Formula, Method, Bulk modulus under hydrostatic pressure [GPa]
double perovskite LiBa2ReO6, "r²SCAN, under hydrostatic pressure", 94